Calculated properties

With rev-vdW-DF2, we obtain for InHCl2 [P21/m] a bulk modulus of 9 GPa.